Computed values

* LiBiSe2 (space group R-3m): DFT-r2SCAN unit cell volume (hexagonal axes) 290.4 Å³, number of formula units Z 3
* InGa (space group Pmmn): DFT-r2SCAN cell volume V 89.24 Å³, number of formula units Z 2
* Ir2RhSe8 (space group P-1): DFT-r2SCAN cell volume V 218.3 Å³, number of atoms in the cell 11, volume per atom 19.84 Å³
* HgMgSe5Zn3 (space group Imm2): DFT-r2SCAN unit cell volume 493.8 Å³, number of formula units Z 2
* Ge2STe (space group P21/m): DFT-r2SCAN unit cell volume 201.3 Å³, number of atoms in the cell 8, volume per atom 25.16 Å³
* AlBGa4P6 (space group P3m1): DFT (LDA) volume of the conventional unit cell (Z = 1) 223.7 Å³, volume per atom 18.64 Å³
* AgAuNi2Sn4 (space group C2/m): PET-OMat-S (machine-learned potential) unit-cell volume 324.2 Å³, number of atoms in the cell 16
* rhombohedral B4C (space group R-3m): B3LYP conventional cell volume (hexagonal axes, Z = 9) 333.4 Å³
* CdO2Zn (space group P-4m2): DFT-PBE volume of the unit cell 57.95 Å³, number of formula units Z 1
* Co5Cr2V (space group I4/mmm): DFT-r2SCAN cell volume (16 atoms) 184.8 Å³
* Mn2GaB2 (space group R-3m): BEEF-vdW volume of the unit cell (hexagonal axes, 15 atoms) 155.1 Å³
* AlTa2Ti (space group P4/mmm): PET-OMAD-S (machine-learned potential) conventional cell volume (4 atoms) 67.07 Å³
* BGaP2 (space group P-4m2): MS2 cell volume 63.23 Å³, number of formula units Z 1, volume per atom 15.81 Å³
* S4SnYb2 (space group Cmmm): DFT-r2SCAN unit cell volume (14 atoms) 341.2 Å³
* Au3BiS4 (space group I-42m): r2SCAN+SOC cell volume V (16 atoms) 387.2 Å³
* Cu4InPd (space group F-43m): BEEF-vdW cell volume (Z = 4) 346.7 Å³, volume per atom 14.45 Å³